Simulation summary

Within optB88-vdW+SOC, Pt3Ni5 (P4/mmm) is found to have a magnetic moment of 3.73 μB per formula unit.
K2Cr3F9 (Cmmm) was studied in r2SCAN+U, where its magnetic moment equals 11.00 μB per formula unit.
Fe8Si3O16 (Pm) was studied in hybrid DFT (HSE06), where its magnetic moment equals 26.00 μB per formula unit.
Within N12, Sr2MnHgO2Se2 (Cm) is found to have a net magnetic moment of 0.00 μB per formula unit.